Calculated properties

Calculations on sulfur on the oxygen site (S_{O}) in SbP₅O₁₄ in Pnma, no. 62 (site 8d at 0.01 0.63 0.16) with r2SCAN with HSE06 band edges (remark: further charges may be stable) yield a no-phonon line energy for electron trapping by the defect in charge state +1 of 4.48 eV, a reorganization energy for electron capture by the q = +1 defect of 1.36 eV, an average phonon energy for electron capture in charge state +1 of 82 meV, a classical nonradiative multiphonon (NMP) barrier for electron capture in charge state +1 of 1.78 eV, an emission peak energy for radiative electron capture in charge state +1 of 3.12 eV and a full width at half maximum of the emission band at 300 K for electron capture at charge +1 of 0.82 eV.

Calculations on C₁₃H₁₆S₅ in P2₁, no. 4 with r2SCAN+rVV10 yield an avg. Bader charge (C) of -0.11 e, an avg. Bader charge (H) of 0.02 e and an avg. Bader charge (S) of 0.24 e.

Calculations on Sc4PtNi2Al in R-3m (-1% biaxial strain in the (0001) plane) with r2SCAN+SOC yield a DOS near EF (about ±0.2 eV) of 0.620 states/eV per atom.

With r2SCAN+rVV10, we obtain for H2S in Pbcm an average Bader volume of H of 6.3 Å^3 and an average Bader volume of S of 29.5 Å^3.

Calculations on Rb2P3 in Fmmm with r2SCAN+rVV10 yield a one-dimensional r.m.s. amplitude of vibration of rubidium atoms at 298 K of 0.156 angstrom and a one-dimensional r.m.s. amplitude of vibration of phosphorus atoms at 298 K of 0.155 angstrom.

Calculations on As on Si's site in α-quartz SiO2 in P3221 with DD-RSH-CAM yield an E_ZPL (hole capture, initial charge 0) of 6.81 eV, a Franck–Condon relaxation energy on hole trapping by the 0 charge state of 3.21 eV, an average phonon energy for hole capture in charge state 0 of 70 meV, a lower bound to the Huang-Rhys S factor for hole capture at a centre in charge state 0 of 45.9, a classical barrier for nonradiative hole capture in charge state 0 of 1.01 eV and a vertical emission energy for radiative hole capture by the 0 state of 3.60 eV.

Calculations on Si–Ca–O–N glass (23.1 at.% Si, 20.5 at.% Ca, 35.5 at.% O and 20.9 at.% N) with r2SCAN+rVV10 (remark: a learned potential made the glass) yield a high-frequency dielectric constant of 3.27 and a static permittivity εs of 11.0.

Calculations on Rh₂AgGe in P4/mmm, no. 123 with GGA-PBEsol yield a lowest optical phonon frequency at Γ (imaginary shown as negative) of 49.22 cm-1.

Calculations on Y₃Ag₃SbS₈ in R3̄m, no. 166 with r²SCAN yield an ε1 at 633 nm of 8.2 and an imaginary relative permittivity (2nk) at 633 nm of 0.31.

Calculations on ordered GaSe₀.₇₅S₁.₂₅ in P1, no. 1 with MS0 (remark: doubtful: it includes the strain energy of another functional's geometry) yield a formation energy per atom of -0.47 eV/atom.

Calculations on KSiSe₃ in P1̄, no. 2 with r2SCAN+rVV10 shifted to the HSE06 gap yield a calculated onset energy in excess of the band gap Eg of 0.16 eV, a photon energy at which the direct absorption coefficient reaches 10 μm⁻¹ of 2.58 eV, an optical absorption coefficient for vertical transitions at a wavelength of 589 nm of 0.00 per μm and a maximum theoretical PV efficiency for a 0.5-micrometer-thick absorber (direct absorption only) of 11.5 %.

With GGA-PBEsol, we obtain for HgSnS in P3m1, no. 156 a K0 of 26 GPa.

With HSE, we obtain for YPt₃Ge in P4mm, no. 99 a K0 of 135 GPa.

Calculations on LaPtGe₂ in Cmcm, no. 63 with r²SCAN yield a percent expansion of the a axis for 1% volume expansion of 0.43, a Δb/b (%) per 1% ΔV/V of 0.24 and a relative change in cell parameter c (%) for a relative volume change of 1% of 0.33.

Calculations on RbTl₂BrF₂ in P2₁/m, no. 11 with r2SCAN+rVV10 yield a formation energy per atom of -1.90 eV/atom.

Calculations on β-TeI in C2/m with r2SCAN + spin-orbit coupling (remark: The undoped crystal's own electrons and holes change the coefficient by 10 μV/K or more up to 10¹⁸ per cm³ at 600 K and up to 10¹⁹ at 900 K, and the second set's often at heavier doping and lower temperature too. Those values, of which some even have their sign reversed, hang on the gap, and on giving electrons and holes the same relaxation time. r2SCAN usually makes a gap too narrow) yield an intrinsic S at T = 600 K (DOS scattering model) of -623 μV K⁻¹ and an intrinsic S at T = 900 K (DOS scattering model) of -441 μV K⁻¹.

With r²SCAN, we obtain for copper(II) phosphate in P1̄, no. 2 (at 300 K) a median vg (heat carriers, lowest-κ direction) of 1.3 km s⁻¹ and a median τph (heat carriers, lowest-κ direction) of 5.3 ps.

Calculations on a (1 1 0)-oriented surface of BaVOF₄ in Fdd2, no. 43 (terminated by OF over F) with r2SCAN+U yield an energy of filled surface states above the top of the valence band of 0.66 eV and a tensile surface stress τ averaged over in-plane directions of 0.7 N/m.

Calculations on MgTa₂(P₂O₇)₃ in P2₁/c, no. 14 with r²SCAN yield a K/G of 0.78, a longitudinal speed of sound of 5.22 km s⁻¹, a transverse sound velocity of 3.59 km s⁻¹, an average speed of sound of 3.91 km s⁻¹, a ΘD of 491 K and a minimum phonon thermal conductivity of 1.2 W m-1 K-1.

With r2SCAN+rVV10, we obtain for C₆H₁₂PON₃ in R3m, no. 160 an energy above the hull (EAH) of 225 meV/atom, a cohesive energy of 4.32 eV/atom and a crystal density of 1.63 g/cm^3.

With r²SCAN, we obtain for Eu₆NpO₁₂ in R3̄, no. 148 an average Bader volume of Eu of 15.4 Å^3, an average Bader volume of Np of 14.3 Å^3 and an average Bader volume of O of 14.5 Å^3.

Calculations on Ba₄GaIr₂O₁₀ in Cmc2₁, no. 36 with r²SCAN yield a K/G of 2.45, a longitudinal speed of sound of 4.58 km s⁻¹, a transverse sound velocity of 2.36 km s⁻¹, an average speed of sound of 2.64 km s⁻¹, a ΘD of 320 K and a minimum phonon thermal conductivity of 0.86 W m-1 K-1.

Calculations on C₁₃H₁₄O₄ in P1̄, no. 2 with r2SCAN+rVV10 yield an elastic tensor component C11 of 15.6 GPa, an elastic tensor component C12 of 11.4 GPa, an elastic tensor component C13 of 12.0 GPa, an elastic tensor component C22 of 28.7 GPa, an elastic tensor component C23 of 13.6 GPa and an elastic tensor component C33 of 21.7 GPa.

With r²SCAN, we obtain for ordered Ga₀.₂₅Al₀.₇₅N in Cm, no. 8 an EFG Vzz (Ga) of 1.07 ×10²¹ V/m², a ηQ(Ga) of 0.29, an absolute value of the nuclear quadrupole coupling constant of gallium of 4.42 MHz and a position of the highest-frequency peak in the gallium NQR spectrum of 2.24 MHz.